DFT results

1. CaNb3Se6 [P63/mcm]: r²SCAN states at the Fermi level 0.41 per eV per atom
2. Pt6Rh2Co [C2/m]: r²SCAN states at the Fermi level 0.99 per eV per atom
3. Ni12Mn3Si [P4/mmm]: r²SCAN states at the Fermi level 0.52 per eV per atom
4. YWB3 [P21/m]: r²SCAN states at the Fermi level 0.22 per eV per atom
5. Ru3Sc3Ce [R3m]: r²SCAN states at the Fermi level 0.46 per eV per atom
6. Cu9Ca2Sr [R-3m]: r²SCAN states at the Fermi level 0.41 per eV per atom
7. FeCo3S4 [P-43m]: r²SCAN states at the Fermi level 0.37 per eV per atom
8. Al2AgPd2Sc [P-3m1]: r²SCAN states at the Fermi level 0.41 per eV per atom
9. Rh2Y5 [C2/c]: r²SCAN states at the Fermi level 1.09 per eV per atom
10. Bi2InPd9 [P4/mmm]: r²SCAN states at the Fermi level 0.31 per eV per atom
11. CeP [Fm-3m]: r²SCAN+rVV10 states at the Fermi level 1.22 per eV per atom
12. Rh2TcTi3 [P4/mmm]: r²SCAN states at the Fermi level 0.59 per eV per atom
13. CdEu2As2 [Cmc2_1]: r²SCAN+rVV10 states at the Fermi level 0.096 per eV per atom
14. Fe2Pd9In [P4/mmm]: r²SCAN states at the Fermi level 0.53 per eV per atom
15. ZrPa2Sr3N6 [C2/m]: r²SCAN states at the Fermi level 0.55 per eV per atom
16. V7Mo3Cr2 [I4/mmm]: r²SCAN states at the Fermi level 0.97 per eV per atom
17. Fe12Hf2P7 [P-6]: r²SCAN states at the Fermi level 0.26 per eV per atom
18. Ti2C [Pnma]: r²SCAN states at the Fermi level 0.67 per eV per atom
19. Sn3Se [Pmm2]: r²SCAN+rVV10 states at the Fermi level 0.35 per eV per atom
20. Mg7In12Ga [R-3]: r²SCAN states at the Fermi level 0.42 per eV per atom
21. Mn8Ti3Hf [P3m1]: r²SCAN states at the Fermi level 0.54 per eV per atom
22. PtPd3Ge4 [Pm]: r²SCAN states at the Fermi level 0.26 per eV per atom
23. NiSeS [P3m1]: r²SCAN+rVV10 states at the Fermi level 0.42 per eV per atom
24. ZnPtIrSc [F-43m]: r²SCAN states at the Fermi level 0.25 per eV per atom